YCo3B2 (space group P6/mmm) by r2SCAN meta-GGA → volume of the conventional unit cell (Z = 1) 64.50 Å³, volume per atom 10.75 Å³
HfFeIrZn (space group F-43m) by DFT-LDA → unit cell volume 222.8 Å³, number of formula units Z 4
LaCuSbO (space group P4/nmm) by PW91 (remark: doubtful: it relaxed to a cell whose proportions differ from the given one's by over 8%) → volume of the unit cell (Z = 2) 166.3 Å³, volume per atom 20.79 Å³
Hg4SeTe3 (space group Cm) by PET-OMat-S+D3(BJ) (machine-learned potential) → cell volume V 540.1 Å³, number of formula units Z 2
KInTe2 (space group I4/mcm) by r²SCAN+rVV10 → unit cell volume 542.4 Å³, number of formula units Z 4
Zr4CN (space group Imma) by r2SCAN meta-GGA → unit-cell volume (Z = 4) 404.4 Å³
AuGa5 (space group P-62m) by GGA-PBEsol → cell volume V (6 atoms) 105.8 Å³, volume per atom 17.63 Å³
HAlSeO5 (space group C2/c) by GGA-PBEsol → cell volume V 336.8 Å³, number of atoms in the cell 32
HfCoAs (space group Pnma) by r²SCAN+rVV10 → unit cell volume (12 atoms) 173.5 Å³
Pb2ZrTiO6 (space group P4/mmm) by GGA-PBEsol → cell volume 130.8 Å³, number of atoms in the cell 10, volume per atom 13.08 Å³
GaS (space group R-3m) by SevenNet-0+D3(BJ) (machine-learned potential) → conventional cell volume (hexagonal axes, Z = 6) 259.9 Å³
TiNH (space group P4/nmm) by r2SCAN meta-GGA → volume of the conventional unit cell 57.04 Å³, number of formula units Z 2
Ta5NbP6 (space group P-6) by GGA-PBE → unit cell volume 218.4 Å³, number of formula units Z 1, volume per atom 18.20 Å³
Ca4Sb2O9 (space group P-3c1) by r2SCAN meta-GGA → cell volume 408.0 Å³, number of atoms in the cell 30
CdSn5O6 (space group P4mm) by rev-vdW-DF2 → cell volume 216.8 Å³, number of formula units Z 1
TaNi3 (space group Pmmn) by SevenNet-l3i5 (machine-learned potential) → cell volume 98.46 Å³, number of atoms in the cell 8, volume per atom 12.31 Å³
Sc2HfNbO (space group P4/mmm) by r2SCAN meta-GGA → unit cell volume (Z = 1) 86.30 Å³, volume per atom 17.26 Å³
Sc2GaN3 (space group P3m1) by r²SCAN-L → conventional cell volume (Z = 1) 80.94 Å³
LuCuSn (space group P63mc) by r²SCAN+SOC → conventional cell volume (6 atoms) 122.1 Å³, volume per atom 20.36 Å³
Zr2BBr2 (space group R-3m) by r²SCAN+rVV10 → conventional cell volume (hexagonal axes) 315.6 Å³, number of formula units Z 3
Sr2CuWS6 (space group Fm-3m) by PET-OMat-S (machine-learned potential) → unit cell volume (Z = 4) 871.9 Å³
AuAgBrI (space group P3m1) by PBE+D3 → cell volume (12 atoms) 335.8 Å³
chalcopyrite AgInTe2 by r2SCAN meta-GGA → unit cell volume 545.1 Å³, number of atoms in the cell 16
Sn2Ge2S6SeTe (space group Cm) by GGA-PBEsol → unit-cell volume 538.8 Å³, number of formula units Z 2